Simulation summary

With r2SCAN+rVV10, we obtain for CsLu<sub>5</sub>Se<sub>8</sub> (C2/m, no. 12) a field gradient Vzz (Cs) of 7.79 ×10²¹ V/m², a field gradient's asymmetry (Cs) of 0.68, a quadrupole coupling size (Cs) of 0.646 MHz and a highest NQR line (Cs) of 0.132 MHz. Calculations on C<sub>9</sub>H<sub>16</sub>N<sub>2</sub>O<sub>7</sub>S (P2<sub>1</sub>, no. 4) with r2SCAN+rVV10 yield a field gradient Vzz (S) of -1.06 ×10²¹ V/m², a field gradient's asymmetry (S) of 0.78, a quadrupole coupling size (S) of 1.78 MHz and a highest NQR line (S) of 0.974 MHz. With r2SCAN, we obtain for Sc<sub>2</sub>ZrCo<sub>4</sub>Ge<sub>4</sub> (Immm, no. 71) a field gradient Vzz (Sc) of 1.06 ×10²¹ V/m², a field gradient's asymmetry (Sc) of 0.86, a quadrupole coupling size (Sc) of 5.61 MHz, a highest NQR line (Sc) of 1.11 MHz, a field gradient Vzz (Zr) of -1.58 ×10²¹ V/m² and a field gradient's asymmetry (Zr) of 0.57. Calculations on Pd<sub>3</sub>Cu<sub>2</sub>Al (Cmmm, no. 65) with r2SCAN yield a field gradient Vzz (Al) of 0.05 ×10²¹ V/m², a field gradient's asymmetry (Al) of 0.78, a quadrupole coupling size (Al) of 0.173 MHz and a highest NQR line (Al) of 0.048 MHz. With r2SCAN+U, we obtain for CaFeF<sub>5</sub> (C2/c, no. 15) a field gradient Vzz (Ca) of -2.41 ×10²¹ V/m², a field gradient's asymmetry (Ca) of 0.57, a quadrupole coupling size (Ca) of 2.38 MHz, a highest NQR line (Ca) of 0.492 MHz, a field gradient Vzz (Fe) of 5.97 ×10²¹ V/m² and a field gradient's asymmetry (Fe) of 0.97. Calculations on InGeWO<sub>6</sub> (P4<sub>2</sub>nm, no. 102) with r2SCAN+U yield a field gradient Vzz (In) of 7.35 ×10²¹ V/m², a field gradient's asymmetry (In) of 0.99, a quadrupole coupling size (In) of 137 MHz, a highest NQR line (In) of 21.0 MHz, a field gradient Vzz (Ge) of -4.58 ×10²¹ V/m² and a field gradient's asymmetry (Ge) of 0.84. Calculations on AgMnTe2 (Ibam) with r2SCAN+rVV10 yield a field gradient Vzz (Te) of -6.25 ×10²¹ V/m² and a field gradient's asymmetry (Te) of 0.93. Calculations on ScZnInGa (Pmmm, no. 47) with r2SCAN yield a field gradient Vzz (Sc) of -0.54 ×10²¹ V/m², a field gradient's asymmetry (Sc) of 0.87, a quadrupole coupling size (Sc) of 2.87 MHz, a highest NQR line (Sc) of 0.565 MHz, a field gradient Vzz (Zn) of 2.72 ×10²¹ V/m² and a field gradient's asymmetry (Zn) of 0.37. With r2SCAN, we obtain for TlRu(SO<sub>4</sub>)<sub>2</sub> (C2/m, no. 12) a field gradient Vzz (Tl) of -6.86 ×10²¹ V/m², a field gradient's asymmetry (Tl) of 0.55, a field gradient Vzz (Ru) of -16.4 ×10²¹ V/m², a field gradient's asymmetry (Ru) of 0.64, a quadrupole coupling size (Ru) of 183 MHz and a highest NQR line (Ru) of 51.3 MHz. With r2SCAN, we obtain for ZrGeSi (Cmcm, no. 63) a field gradient Vzz (Zr) of -1.10 ×10²¹ V/m², a field gradient's asymmetry (Zr) of 0.28, a quadrupole coupling size (Zr) of 4.67 MHz, a highest NQR line (Zr) of 1.38 MHz, a field gradient Vzz (Ge) of -12.3 ×10²¹ V/m² and a field gradient's asymmetry (Ge) of 0.01. With r2SCAN+U, we obtain for CuSe2O5 (Pbcn) a field gradient Vzz (Cu) of 24.1 ×10²¹ V/m², a field gradient's asymmetry (Cu) of 0.03, a quadrupole coupling size (Cu) of 128 MHz, a highest NQR line (Cu) of 64.1 MHz, a field gradient Vzz (Se) of -36.8 ×10²¹ V/m² and a field gradient's asymmetry (Se) of 0.48. With r2SCAN, we obtain for LaNiC2 (Amm2) a field gradient Vzz (La) of -7.59 ×10²¹ V/m², a field gradient's asymmetry (La) of 0.78, a quadrupole coupling size (La) of 37.8 MHz, a highest NQR line (La) of 7.57 MHz, a field gradient Vzz (Ni) of 2.87 ×10²¹ V/m² and a field gradient's asymmetry (Ni) of 0.06. With r2SCAN, we obtain for CaLaMg<sub>14</sub> (P-6m2, no. 187) a field gradient Vzz (Ca) of 1.18 ×10²¹ V/m², a field gradient's asymmetry (Ca) of 0.00, a quadrupole coupling size (Ca) of 1.17 MHz, a highest NQR line (Ca) of 0.250 MHz, a field gradient Vzz (La) of 3.83 ×10²¹ V/m² and a field gradient's asymmetry (La) of 0.00. With r2SCAN, we obtain for Sr<sub>2</sub>Pd<sub>6</sub>AuSb (C2/m, no. 12) a field gradient Vzz (Sr) of 1.70 ×10²¹ V/m², a field gradient's asymmetry (Sr) of 0.06, a quadrupole coupling size (Sr) of 12.5 MHz, a highest NQR line (Sr) of 2.09 MHz, a field gradient Vzz (Sb) of -15.4 ×10²¹ V/m² and a field gradient's asymmetry (Sb) of 0.29. Calculations on MnSnO<sub>4</sub> (I-4m2, no. 119) with r2SCAN+U yield a field gradient Vzz (Mn) of -3.28 ×10²¹ V/m², a field gradient's asymmetry (Mn) of 0.00, a quadrupole coupling size (Mn) of 26.2 MHz, a highest NQR line (Mn) of 7.85 MHz, a field gradient Vzz (Sn) of 1.32 ×10²¹ V/m² and a field gradient's asymmetry (Sn) of 0.00. Calculations on Ba<sub>8</sub>IrAg<sub>2</sub> (C2/m, no. 12) with r2SCAN+rVV10 yield a field gradient Vzz (Ag) of 6.88 ×10²¹ V/m² and a field gradient's asymmetry (Ag) of 0.02.